1. orthorhombic Nb2H in C222, No. 21: SCAN unit cell volume 77.62 Å³, number of formula units Z 2
2. trigonal GaTeSiAs in P3m1, No. 156: rev-vdW-DF2 unit cell volume (Z = 1) 105.7 Å³
3. ScNiGe in P-62m: r²SCAN unit cell volume (Z = 3) 137.6 Å³
4. tetragonal PtRh3 in P4/mmm, No. 123: SCAN+rVV10 unit cell volume (4 atoms) 55.03 Å³
5. Y2Sc3N5 in C2/m: GGA-PBEsol unit cell volume (20 atoms) 249.0 Å³, volume per atom 12.45 Å³
6. rhombohedral Li4LaGe2 in R-3m, No. 166: r2SCAN+rVV10 unit cell volume (hexagonal axes, Z = 3) 407.8 Å³
7. monoclinic InGaBSb3 in Cc, No. 9: HSE unit cell volume 630.3 Å³, number of atoms in the cell 24, volume per atom 26.26 Å³
8. ferroelectric orthorhombic hafnium(IV) oxide: r2SCAN+rVV10 unit cell volume (Z = 4) 132.5 Å³
9. cubic Ti3AlN in Pm-3m, No. 221: r²SCAN unit cell volume 69.50 Å³, number of atoms in the cell 5
10. orthorhombic Ra3SrSe4 in Cmmm, No. 65: LDA unit cell volume (Z = 2) 564.9 Å³, volume per atom 35.31 Å³
11. triclinic AuFeFBr3 in P1, No. 1: r2SCAN+D3(BJ) unit cell volume 165.5 Å³, number of formula units Z 1
12. Ge5S2Se3 in C2/m: MACE-MPA-0 (machine-learned potential) unit cell volume (20 atoms) 434.3 Å³